{"formula": "Cd₅HgS₃Se₃", "sg": "P3m1", "xc": "r2SCAN+D3(BJ)", "mh* (harmonic average over directions) [m0]": 0.272}
{"formula": "BaSrPt₂Sn₄", "sg": "Amm2", "xc": "r2SCAN meta-GGA", "imaginary dielectric function ε2 (interband only) at 0.5 eV": 29, "imaginary dielectric function ε2 (interband only) at 0.75 eV": 29, "imaginary dielectric function ε2 (interband only) at 1 eV": 21, "imaginary dielectric function ε2 (interband only) at 1.25 eV": 13, "imaginary dielectric function ε2 (interband only) at 1.5 eV": 12, "imaginary dielectric function ε2 (interband only) at 2 eV": 13}
{"formula": "Ba2Zn3As2O2", "sg": "I4/mmm", "xc": "r2SCAN meta-GGA", "distance to the convex hull [meV per atom]": 6, "cohesion energy [eV/atom]": 3.68, "density ρ [g/cm^3]": 6.27}
{"formula": "TiNb₂TaC₄", "sg": "Pmmm", "xc": "r2SCAN-L", "heat of formation [eV/atom]": -0.8}